Calculated properties

* PtSTe/PbI₂ vdW heterojunction: r2SCAN+rVV10 binding energy 10.72 meV/Å², spacing 3.838 Å, interface dipole 0.032 eV
* SnSe2 on In2Se3-oct: r2SCAN+rVV10 binding energy 12.37 meV/Å², spacing 3.492 Å, interface dipole -0.041 eV
* GeBi₂Te₄/BiTeCl vdW heterojunction: r2SCAN+rVV10 (remark: unreliable, as it has next to no gap) binding energy 10.89 meV/Å², spacing 3.435 Å, interface dipole -0.067 eV
* SrFI/PtTeS vdW heterojunction: r2SCAN+rVV10 binding energy 11.3 meV/Å², spacing 3.55 Å, interface dipole -0.203 eV
* PbI2 on SbI3: r2SCAN+rVV10 binding energy 8.55 meV/Å², spacing 3.772 Å
* MoSi2N4 on ZrSeS: r2SCAN+rVV10 binding energy 16.65 meV/Å², spacing 3.282 Å, interface dipole -0.104 eV
* BiClTe/TiNBr vdW heterojunction: r2SCAN+rVV10 binding energy 10.5 meV/Å², spacing 3.61 Å, interface dipole 0.0144 eV
* BiBrTe/SnS₂ vdW heterojunction: r2SCAN+rVV10 binding energy 11.81 meV/Å², spacing 3.604 Å, interface dipole -0.055 eV
* MoTe₂/HgI₂ vdW heterojunction: r2SCAN+rVV10 binding energy 11.5 meV/Å², spacing 3.78 Å, interface dipole -0.0624 eV
* ZrSSe/BiBrTe vdW heterojunction: r2SCAN+rVV10 binding energy 12.8 meV/Å², spacing 3.54 Å, interface dipole 0.122 eV
* WTeSe/InSe vdW heterojunction: r2SCAN+rVV10 binding energy 14.4 meV/Å², spacing 3.53 Å, interface dipole -0.0386 eV
* MoₓW₁₋ₓS₂ (x = 0.5)/WSe₂ vdW heterojunction: r2SCAN+rVV10 binding energy 17.71 meV/Å², spacing 3.496 Å, interface dipole 0.039 eV
* In2Se3-tet/SnSb₂Te₄ vdW heterojunction: r2SCAN+rVV10 binding energy 13.29 meV/Å², spacing 3.59 Å, interface dipole 0.008 eV
* HfNI/BiClTe vdW heterojunction: r2SCAN+rVV10 binding energy 12.9 meV/Å², spacing 3.80 Å, interface dipole -0.0695 eV
* phosphorene/MoSSe vdW heterojunction: r2SCAN+rVV10 binding energy 18.87 meV/Å², spacing 3.505 Å, interface dipole 0.043 eV
* MgAl₂S₄/HfNCl vdW heterojunction: r2SCAN+rVV10 binding energy 12.8 meV/Å², spacing 3.46 Å, interface dipole 0.0242 eV